DFT results

B in place of Si at the interface of NiSi(101) on Si(111) (0.97×10¹⁴ per cm²) was studied in r2SCAN meta-GGA (remark: the Fermi level reaches a band edge; an idealized interface; this method failed its lab check), where its shift of the electron barrier (doped less clean) equals 0.30 eV.
substitutional N on the Ge/Si site at the CoSi2(001)/Si0.5Ge0.5(001) interface (1.62×10¹⁴ per cm²) was studied in HSE06 hybrid DFT (remark: another sort of site lies lower; an idealized interface; the same calculation in r2SCAN failed its lab check), where its shift of the electron barrier (doped less clean) equals 0.01 eV.
Within HSE06 hybrid DFT, substitutional In on the Ga site at the Pd(001)/GaN(0001) interface (1.42×10¹⁴ per cm²) (remark: a coarse k-mesh; an idealized interface; the same calculation in r2SCAN failed its lab check on Si and Ge) is found to have a shift of the electron barrier (doped less clean) of 0.13 eV.
C54-TiSi2(311) contact on Si(111) with S_Si at the interface (1.3×10¹⁴ per cm²) was studied in HSE06 hybrid DFT (remark: a lone dopant may differ; an idealized interface; the same calculation in r2SCAN failed its lab check), where its shift of the electron barrier (doped less clean) equals -0.03 eV.